Calculated properties

* BaSrTeS(11-20) (space group R3m): DFT (r2SCAN) (remark: on (11−20), next to Ba, S and Sr) dissociative adsorption barrier of gas-phase H2 (r2SCAN) 0.59 eV, dissociation barrier of adsorbed H2 (r2SCAN) 0.73 eV, H2 dissociation TS energy (r2SCAN) 0.59 eV, r2SCAN dissociative adsorption energy of H2 (adjacent fragments) 0.56 eV
* Ti3Cd2C2(0001) (space group R-3m): DFT (r2SCAN) (remark: on (0001), next to Cd) dissociative adsorption barrier of gas-phase H2 (r2SCAN) 1.1 eV, H2 dissociation TS energy (r2SCAN) 1.10 eV, r2SCAN dissociative adsorption energy of H2 (adjacent fragments) 0.21 eV